DFT results

r2SCAN+U run on ScMnBi2O6 [C2/c] (remark: the magnetic order is undecided) finished: largest local moment = 3.34 μ_B, magnetisation μ0M = 0.00 T, energy change from FM to the most stable non-FM ordering = 0.0 meV per magnetic atom
r2SCAN+U+rVV10 run on MoCoF7 [P-3] finished: largest local moment = 2.65 μ_B, magnetisation μ0M = 0.00 T
DFT (r2SCAN) run on tau-MnAl [P4/mmm] finished: largest local moment = 3.16 μ_B, magnetisation μ0M = 0.00 T, Fermi-level spin polarization magnitude = 0.00 %, energy change from FM to the most stable non-FM ordering = -47.6 meV per magnetic atom; vs measured: MnAl (phase not stated): saturation magnetisation = 0.704 T; MnAl (τ, P4/mmm): ordered moment = 1.94 μB (for Mn)
DFT (r2SCAN) run on Y2Si [I4/mmm] (remark: the magnetic order is undecided) finished: largest local moment = 0.12 μ_B, magnetisation μ0M = 0.07 T, Fermi-level spin polarization magnitude = 16 %, energy change from FM to the most stable non-FM ordering = 3 meV per magnetic atom
r2SCAN+U+rVV10 run on VSnF4 [C2/m] (remark: the magnetic order is undecided) finished: largest local moment = 1.77 μ_B, magnetisation μ0M = 0.27 T, Fermi-level spin polarization magnitude = 66 %, energy change from FM to the most stable non-FM ordering = 2 meV per magnetic atom
DFT (r2SCAN) run on Mn4Rh2AlGe [I4mm] finished: largest local moment = 3.76 μ_B, magnetisation μ0M = 0.19 T, Fermi-level spin polarization magnitude = 8 %, energy change from FM to the most stable non-FM ordering = -103 meV per magnetic atom
r2SCAN+rVV10 run on Pd4Gd3Si4 [Immm] finished: largest local moment = 7.12 μ_B, magnetisation μ0M = 0.00 T, Fermi-level spin polarization magnitude = 0.00 %, energy change from FM to the most stable non-FM ordering = -10 meV per magnetic atom
DFT (r2SCAN) run on TiHfScMgO6 [R3] finished: largest local moment = 0.61 μ_B, magnetisation μ0M = 0.00 T, energy change from FM to the most stable non-FM ordering = -3 meV per magnetic atom
r2SCAN+rVV10 run on TcClF3 [P2_1/c] finished: largest local moment = 1.48 μ_B, magnetisation μ0M = 0.00 T, energy change from FM to the most stable non-FM ordering = -30 meV per magnetic atom
DFT (r2SCAN) run on ScIr3B [P4/mbm] (remark: the magnetic order is undecided) finished: largest local moment = 0.22 μ_B, magnetisation μ0M = 0.00 T, Fermi-level spin polarization magnitude = 0.00 %, energy change from FM to the most stable non-FM ordering = -3 meV per magnetic atom
DFT (r2SCAN) run on Mo3BN5 [P1] finished: largest local moment = 0.61 μ_B, magnetisation μ0M = 0.01 T, Fermi-level spin polarization magnitude = 16 %
hybrid DFT (HSE06) run on ReCeCaH6 [F-43m] finished: largest local moment = 0.96 μ_B, magnetisation μ0M = 0.00 T, energy change from FM to the most stable non-FM ordering = -22 meV per magnetic atom